{"compound": "In2TiCl6", "space_group": "Fm-3m", "method": "r²SCAN+rVV10", "total spin moment [μB per formula unit]": 0.00}